Crystal  Symmetry  Method  Result
MoNbSe4  Cmmm  GGA-PBE  unit cell volume 271.7 Å³; number of atoms in the cell 12
AlZn3Sr2  P-6m2, no. 187  r2SCAN+SOC  unit cell volume 152.4 Å³; number of atoms in the cell 6
Cu2RuTa  P4/mmm, no. 123  RPBE  unit cell volume (4 atoms) 56.80 Å³
In3CaGe4  P-3m1, no. 164  r²SCAN  unit cell volume 207.7 Å³; number of atoms in the cell 8; volume per atom 25.96 Å³